Computed values

Within r2SCAN+rVV10, CsSnCl3 (R3c) is found to have a rigidity modulus of 4 GPa and an elastic modulus of 10 GPa.
MgMnRh₄Ga₂ (No. 123) was studied in r2SCAN, where its rigidity modulus equals 92.7 GPa, its elastic modulus equals 238 GPa, its Poisson coefficient equals 0.29, its D_calc equals 9.52 g/cm3, its K equals 186 GPa and its universal anisotropy index A^U equals 0.23.
Within r2SCAN, AgZn₆In (No. 25) is found to have a rigidity modulus of 11.7 GPa, an elastic modulus of 33.2 GPa, a Poisson coefficient of 0.41 and a D_calc of 8.02 g/cm3.
BaLa2BeO5 (P21/c) was studied in r2SCAN, where its rigidity modulus equals 58.7 GPa, its elastic modulus equals 152 GPa, its Poisson coefficient equals 0.29, its D_calc equals 6.60 g/cm3, its K equals 118 GPa and its universal anisotropy index A^U equals 0.22.
Nd₂Co₁₂P₇ (No. 174) was studied in r2SCAN, where its rigidity modulus equals 105 GPa, its elastic modulus equals 267 GPa, its Poisson coefficient equals 0.27, its D_calc equals 7.83 g/cm3, its K equals 190 GPa and its universal anisotropy index A^U equals 0.01.
Within r2SCAN, SrNi₂Zn₃ (No. 63) is found to have a rigidity modulus of 30.3 GPa, an elastic modulus of 81.1 GPa, a Poisson coefficient of 0.34, a D_calc of 6.59 g/cm3, a K of 80.7 GPa and a universal anisotropy index A^U of 1.9.
Ac3Pt4Ga4 (Immm) was studied in r2SCAN, where its rigidity modulus equals 21 GPa and its elastic modulus equals 59 GPa.
Within r2SCAN+rVV10, Ca₂Sn₂AsP (No. 99) is found to have a rigidity modulus of 30.1 GPa, an elastic modulus of 75.5 GPa, a Poisson coefficient of 0.25, a D_calc of 4.50 g/cm3, a K of 51.0 GPa and a universal anisotropy index A^U of 1.1.